Computed values

Crystal; Symmetry; Method; Result
tetragonal Sr2Cu6P5; I4/mmm; r2SCAN; "superconducting gap Δ 0.022 meV; London magnetic penetration depth 76 nm; coherence length 3800 nm; Sommerfeld constant γ including the electron-phonon factor (1 + λ) 7.9 mJ/(K² mol of formula units); sum of the spin-up and spin-down DOS at the Fermi energy 0.19 per eV per atom; Drude plasma energy 3.1 eV"
orthorhombic Sc2CoNiAl; Imm2; r2SCAN; "superconducting gap Δ 0.064 meV; London magnetic penetration depth 54 nm; coherence length 950 nm; Sommerfeld constant γ including the electron-phonon factor (1 + λ) 11 mJ/(K² mol of formula units); sum of the spin-up and spin-down DOS at the Fermi energy 0.67 per eV per atom; Drude plasma energy 4.3 eV"
hexagonal BaPdAs; P-6m2; r2SCAN; "superconducting gap Δ 0.11 meV; London magnetic penetration depth 56 nm; coherence length 780 nm; Sommerfeld constant γ including the electron-phonon factor (1 + λ) 5.0 mJ/(K² mol of formula units); sum of the spin-up and spin-down DOS at the Fermi energy 0.47 per eV per atom; Drude plasma energy 4.3 eV"
tetragonal Ba2TaO4; I4/mmm; PBEsol+SOC; "superconducting gap Δ 0.033 meV; London magnetic penetration depth 71 nm; coherence length 2200 nm; Sommerfeld constant γ including the electron-phonon factor (1 + λ) 6.3 mJ/(K² mol of formula units); sum of the spin-up and spin-down DOS at the Fermi energy 0.28 per eV per atom; Drude plasma energy 3.3 eV"
tetragonal BaPtGe3; I4mm; r2SCAN; "superconducting gap Δ 0.041 meV; London magnetic penetration depth 50 nm; coherence length 2900 nm; Sommerfeld constant γ including the electron-phonon factor (1 + λ) 4.9 mJ/(K² mol of formula units); sum of the spin-up and spin-down DOS at the Fermi energy 0.30 per eV per atom; Drude plasma energy 4.7 eV"
MgZn2-type ZrTc2; -; r2SCAN; "superconducting gap Δ 2.3 meV; relative spread of the superconducting gap 25 %; London magnetic penetration depth 74 nm; coherence length 14 nm; Sommerfeld constant γ including the electron-phonon factor (1 + λ) 13 mJ/(K² mol of formula units); sum of the spin-up and spin-down DOS at the Fermi energy 0.86 per eV per atom"